{"compound": "trigonal YAl3N4", "space_group": "P3m1, trigonal", "method": "r2SCAN meta-GGA", "conventional cell volume [Å³]": 93.92, "number of atoms in the cell": 8}
{"compound": "rhombohedral Bi3Se4", "space_group": "R-3m, rhombohedral", "method": "DFT-LDA", "volume of the conventional unit cell (hexagonal axes, Z = 3) [Å³]": 585.0}
{"compound": "monoclinic C5Ge4Si7", "space_group": "Pm, monoclinic", "method": "DFT (PBEsol)", "unit-cell volume (Z = 1) [Å³]": 230.7}
{"compound": "monoclinic PrPd3Sb2", "space_group": "C2/m, monoclinic", "method": "r2SCAN meta-GGA", "unit cell volume (36 atoms) [Å³]": 755.6, "volume per atom [Å³]": 20.99}